Simulation summary

rocksalt barium sulfide (space group Fm-3m, cubic), -1% biaxial strain parallel to (001)
functional: PBEsol
hole mass (harmonic mean over directions): 0.522 m_e
shear modulus (Hill average): 27.19 GPa
Young's modulus (Hill average): 69.08 GPa
energy relative to the unstrained cell: 2.782 meV/atom
mean in-plane stress, positive in tension: -1.259 GPa

Cs2LiAlF6 (space group Fm-3m, cubic)
functional: r2SCAN, of the electrons alone, at long wavelengths
refractive index: 1.500
birefringence: 0.000